DFT results

Compound & Space group & Theory & Remark & Unit cell volume [Å³] & Number of formula units Z \\
\hline
Na2InNbO4 & I-42m & HSE & doubtful: it relaxed to a cell whose proportions differ from the given one's by over 8% & 273.3 & 2 \\